{"formula": "Ba3TiSn2O9", "sg": "P-3m1, no. 164", "xc": "r2SCAN shifted to the HSE06 gap", "long-wavelength limit of the optical refractive index n∞": 2.07, "ε_inf": 4.30, "refractive index n (λ = 589 nm)": 2.13, "optical birefringence (λ → ∞)": 0.003, "589 nm birefringence": 0.004, "Abbe number (νd)": 29}
{"formula": "C9H14N4O3", "sg": "Pc", "xc": "r2SCAN+rVV10 shifted to the HSE06 gap", "long-wavelength limit of the optical refractive index n∞": 1.64, "ε_inf": 2.70, "refractive index n (λ = 589 nm)": 1.67, "optical birefringence (λ → ∞)": 0.107, "589 nm birefringence": 0.115, "Abbe number (νd)": 42}
{"formula": "LiYMg2S4", "sg": "P2/m, no. 10", "xc": "r2SCAN shifted to the HSE06 gap", "long-wavelength limit of the optical refractive index n∞": 2.29, "ε_inf": 5.22, "refractive index n (λ = 589 nm)": 2.38, "optical birefringence (λ → ∞)": 0.051, "589 nm birefringence": 0.060, "threshold energy for direct absorption of 1 per micrometer [eV]": 4.06}
{"formula": "LaPrCu2O2S2", "sg": "P4mm, no. 99", "xc": "r2SCAN shifted to the HSE06 gap", "long-wavelength limit of the optical refractive index n∞": 2.48, "ε_inf": 6.16, "refractive index n (λ = 589 nm)": 2.62, "optical birefringence (λ → ∞)": 0.114, "589 nm birefringence": 0.154, "Abbe number (νd)": 13}
{"formula": "C10H9FN2O4", "sg": "P-1, no. 2", "xc": "r2SCAN+rVV10 shifted to the HSE06 gap", "long-wavelength limit of the optical refractive index n∞": 1.83, "ε_inf": 3.33, "refractive index n (λ = 589 nm)": 1.91, "optical birefringence (λ → ∞)": 0.521, "589 nm birefringence": 0.665, "Abbe number (νd)": 11}
{"formula": "ZnTiF6·6H2O", "sg": "R-3, no. 148", "xc": "r2SCAN+rVV10 shifted to the HSE06 gap", "long-wavelength limit of the optical refractive index n∞": 1.46, "ε_inf": 2.12, "refractive index n (λ = 589 nm)": 1.47, "optical birefringence (λ → ∞)": 0.013, "589 nm birefringence": 0.013, "Abbe number (νd)": 62}
{"formula": "Na4(SeO4)2·3H2O", "sg": "Fdd2, no. 43", "xc": "r2SCAN shifted to the HSE06 gap", "long-wavelength limit of the optical refractive index n∞": 1.56, "ε_inf": 2.44, "refractive index n (λ = 589 nm)": 1.58, "optical birefringence (λ → ∞)": 0.011, "589 nm birefringence": 0.012, "Abbe number (νd)": 59}
{"formula": "RbCuZrSe2S", "sg": "Cmcm, no. 63", "xc": "r2SCAN shifted to the HSE06 gap", "long-wavelength limit of the optical refractive index n∞": 2.78, "ε_inf": 7.74, "refractive index n (λ = 589 nm)": 3.25, "optical birefringence (λ → ∞)": 0.538, "589 nm birefringence": 0.910, "threshold energy for direct absorption of 1 per micrometer [eV]": 1.23}
{"formula": "1T-HfS2", "expt.": "refractive index = 2.49, electronic permittivity = 6.2 (in the basal plane, infrared reflectivity)", "xc": "r2SCAN+rVV10 shifted to the HSE06 gap", "long-wavelength limit of the optical refractive index n∞": 2.75, "ε_inf": 7.59, "refractive index n (λ = 589 nm)": 3.07, "optical birefringence (λ → ∞)": 0.363, "589 nm birefringence": 0.490, "threshold energy for direct absorption of 1 per micrometer [eV]": 2.78}
{"formula": "Cs2KSr2Cl7", "sg": "I4/mmm", "xc": "r2SCAN+rVV10 shifted to the HSE06 gap", "long-wavelength limit of the optical refractive index n∞": 1.58, "ε_inf": 2.49, "refractive index n (λ = 589 nm)": 1.60, "optical birefringence (λ → ∞)": 0.006, "589 nm birefringence": 0.006, "Abbe number (νd)": 46}
{"formula": "HgMn3O7", "sg": "R-3, no. 148", "xc": "r2SCAN+U shifted to the HSE06 gap", "long-wavelength limit of the optical refractive index n∞": 2.37, "ε_inf": 5.61, "refractive index n (λ = 589 nm)": 2.51, "optical birefringence (λ → ∞)": 0.214, "589 nm birefringence": 0.260, "Abbe number (νd)": 12}
{"formula": "Sr2PbSe3", "sg": "Immm, no. 71", "xc": "r2SCAN+rVV10 shifted to the HSE06 gap", "long-wavelength limit of the optical refractive index n∞": 2.63, "ε_inf": 6.93, "refractive index n (λ = 589 nm)": 2.97, "optical birefringence (λ → ∞)": 0.244, "589 nm birefringence": 0.608, "threshold energy for direct absorption of 1 per micrometer [eV]": 2.62}
{"formula": "C2H5Cd2N5O8S2", "sg": "P-1", "xc": "r2SCAN+rVV10 shifted to the HSE06 gap", "long-wavelength limit of the optical refractive index n∞": 1.71, "ε_inf": 2.92, "refractive index n (λ = 589 nm)": 1.73, "optical birefringence (λ → ∞)": 0.144, "589 nm birefringence": 0.154, "Abbe number (νd)": 52}
{"formula": "C17H14FIO2S", "sg": "P-1, no. 2", "xc": "r2SCAN+rVV10 shifted to the HSE06 gap", "long-wavelength limit of the optical refractive index n∞": 1.89, "ε_inf": 3.57, "refractive index n (λ = 589 nm)": 1.98, "optical birefringence (λ → ∞)": 0.516, "589 nm birefringence": 0.653, "Abbe number (νd)": 12}
{"formula": "NaNb3O8", "sg": "Ibam, no. 72", "xc": "r2SCAN shifted to the HSE06 gap", "long-wavelength limit of the optical refractive index n∞": 2.29, "ε_inf": 5.26, "refractive index n (λ = 589 nm)": 2.37, "optical birefringence (λ → ∞)": 0.078, "589 nm birefringence": 0.092, "Abbe number (νd)": 23}
{"formula": "CsTlNiF6", "sg": "Imma", "xc": "r2SCAN+U shifted to the HSE06 gap", "long-wavelength limit of the optical refractive index n∞": 1.57, "ε_inf": 2.46, "refractive index n (λ = 589 nm)": 1.59, "optical birefringence (λ → ∞)": 0.038, "589 nm birefringence": 0.039, "Abbe number (νd)": 28}
{"formula": "K2CeHgS4", "sg": "P2/m, no. 10", "xc": "r2SCAN+rVV10 shifted to the HSE06 gap", "long-wavelength limit of the optical refractive index n∞": 2.43, "ε_inf": 5.90, "refractive index n (λ = 589 nm)": 2.58, "optical birefringence (λ → ∞)": 0.304, "589 nm birefringence": 0.320, "threshold energy for direct absorption of 1 per micrometer [eV]": 1.71}
{"formula": "Zn3Te2Se", "sg": "Cc", "xc": "r2SCAN+rVV10 shifted to the HSE06 gap", "long-wavelength limit of the optical refractive index n∞": 2.66, "ε_inf": 7.08, "refractive index n (λ = 589 nm)": 2.92, "optical birefringence (λ → ∞)": 0.003, "589 nm birefringence": 0.013, "threshold energy for direct absorption of 1 per micrometer [eV]": 2.30}
{"formula": "Na2PtBr4", "sg": "I4/mmm, no. 139", "xc": "r2SCAN+rVV10 shifted to the HSE06 gap", "long-wavelength limit of the optical refractive index n∞": 1.91, "ε_inf": 3.67, "refractive index n (λ = 589 nm)": 1.97, "optical birefringence (λ → ∞)": 0.274, "589 nm birefringence": 0.312, "Abbe number (νd)": 21}
{"formula": "La5Nb2O12", "sg": "C2/m", "xc": "r2SCAN shifted to the HSE06 gap", "long-wavelength limit of the optical refractive index n∞": 2.14, "ε_inf": 4.58, "refractive index n (λ = 589 nm)": 2.05, "optical birefringence (λ → ∞)": 0.224, "589 nm birefringence": 0.270, "threshold energy for direct absorption of 1 per micrometer [eV]": 1.87}
{"formula": "Nb2Ir2InBi", "sg": "I-42d, no. 122", "xc": "r2SCAN shifted to the HSE06 gap", "long-wavelength limit of the optical refractive index n∞": 4.39, "ε_inf": 19.3, "refractive index n (λ = 589 nm)": 6.15, "optical birefringence (λ → ∞)": 0.001, "589 nm birefringence": 0.227, "threshold energy for direct absorption of 1 per micrometer [eV]": 1.47}
{"formula": "C12H8Br2N4Ni", "sg": "P-1", "xc": "r2SCAN+rVV10 shifted to the HSE06 gap", "long-wavelength limit of the optical refractive index n∞": 1.85, "ε_inf": 3.41, "refractive index n (λ = 589 nm)": 1.90, "optical birefringence (λ → ∞)": 0.318, "589 nm birefringence": 0.355, "Abbe number (νd)": 20}
{"formula": "InIBr2", "sg": "C2/m", "xc": "r2SCAN+rVV10 shifted to the HSE06 gap", "long-wavelength limit of the optical refractive index n∞": 2.10, "ε_inf": 4.41, "refractive index n (λ = 589 nm)": 2.19, "optical birefringence (λ → ∞)": 0.084, "589 nm birefringence": 0.106, "Abbe number (νd)": 15}
{"formula": "MgHgZnF6", "sg": "P-31c, no. 163", "xc": "r2SCAN shifted to the HSE06 gap", "long-wavelength limit of the optical refractive index n∞": 1.54, "ε_inf": 2.38, "refractive index n (λ = 589 nm)": 1.56, "optical birefringence (λ → ∞)": 0.006, "589 nm birefringence": 0.005, "Abbe number (νd)": 51}
{"formula": "BaU2N4", "sg": "Fd-3m, no. 227", "xc": "r2SCAN shifted to the HSE06 gap", "long-wavelength limit of the optical refractive index n∞": 2.51, "ε_inf": 6.30, "refractive index n (λ = 589 nm)": 2.68, "threshold energy for direct absorption of 1 per micrometer [eV]": 2.48, "computed absorption onset relative to the band gap [eV]": 0.16, "threshold energy for direct absorption of 10 per micrometer [eV]": 2.61}
{"formula": "CuSnF6", "sg": "C2/c, no. 15", "xc": "r2SCAN shifted to the HSE06 gap", "long-wavelength limit of the optical refractive index n∞": 1.48, "ε_inf": 2.19, "refractive index n (λ = 589 nm)": 1.49, "optical birefringence (λ → ∞)": 0.027, "589 nm birefringence": 0.029, "Abbe number (νd)": 66}
{"formula": "TlHg2MoF6", "sg": "Immm, no. 71", "xc": "r2SCAN+U shifted to the HSE06 gap", "long-wavelength limit of the optical refractive index n∞": 2.00, "ε_inf": 4.01, "refractive index n (λ = 589 nm)": 1.97, "optical birefringence (λ → ∞)": 0.257, "589 nm birefringence": 0.106, "threshold energy for direct absorption of 1 per micrometer [eV]": 1.74}
{"formula": "CsErZnSe3", "sg": "Cmcm", "xc": "r2SCAN+rVV10 shifted to the HSE06 gap", "long-wavelength limit of the optical refractive index n∞": 2.29, "ε_inf": 5.26, "refractive index n (λ = 589 nm)": 2.42, "optical birefringence (λ → ∞)": 0.115, "589 nm birefringence": 0.146, "Abbe number (νd)": 14}
{"formula": "Cs2PdI2Br4", "sg": "I4/mmm, no. 139", "xc": "r2SCAN+rVV10 shifted to the HSE06 gap", "long-wavelength limit of the optical refractive index n∞": 2.81, "ε_inf": 7.91, "optical birefringence (λ → ∞)": 1.472, "589 nm birefringence": 0.560, "threshold energy for direct absorption of 1 per micrometer [eV]": 1.60, "computed absorption onset relative to the band gap [eV]": 0.38}
{"formula": "C9H10BrNO4S", "sg": "P-1, no. 2", "xc": "r2SCAN+rVV10 shifted to the HSE06 gap", "long-wavelength limit of the optical refractive index n∞": 1.73, "ε_inf": 2.98, "refractive index n (λ = 589 nm)": 1.76, "optical birefringence (λ → ∞)": 0.241, "589 nm birefringence": 0.278, "Abbe number (νd)": 28}
{"formula": "Tl2PbRh2O6", "sg": "C2/m, no. 12", "xc": "r2SCAN shifted to the HSE06 gap", "long-wavelength limit of the optical refractive index n∞": 2.89, "ε_inf": 8.35, "refractive index n (λ = 589 nm)": 3.93, "optical birefringence (λ → ∞)": 0.555, "589 nm birefringence": 1.704, "threshold energy for direct absorption of 1 per micrometer [eV]": 1.97}
{"formula": "Fe5O(PO4)3", "sg": "P21/m, no. 11", "xc": "r2SCAN+U shifted to the HSE06 gap", "long-wavelength limit of the optical refractive index n∞": 1.81, "ε_inf": 3.26, "refractive index n (λ = 589 nm)": 1.85, "optical birefringence (λ → ∞)": 0.067, "589 nm birefringence": 0.106, "threshold energy for direct absorption of 1 per micrometer [eV]": 1.82}